Calculated properties

formula & symmetry & functional & remark & result \\
\hline
Fe3Pt & Immm & PBEsol & - & net moment 8.52 μB/formula unit \\
Au2Co7Sn3 & P3m1 & PBE & another spin order may be lower & net moment 8.47 μB/formula unit \\
HfWOs$_{2}$ intermetallic & Fm$\bar{3}$m & r2SCAN & - & magnetic moment 0.00 μB per formula unit \\
barium carbide (Ba$_{2}$C$_{3}$) & C2/m & r2SCAN & - & magnetic moment 0.00 μB per formula unit \\
CdGeMnO$_{5}$ & C2/c & PBE+U & another spin order may be lower & magnetic moment per formula unit 3.00 μB \\
WNi$_{3}$ intermetallic & Pm$\bar{3}$m & r2SCAN & another spin order may be lower & magnetic moment 1.97 μB per formula unit \\
Cs2NiAl4Si2 & I4/mmm & r2SCAN+rVV10 & - & total magnetic moment 0.00 μB/formula unit \\
Cr$_{4}$Ni$_{15}$Ga intermetallic & I4/m & r2SCAN & - & total spin moment per formula unit 1.26 μB \\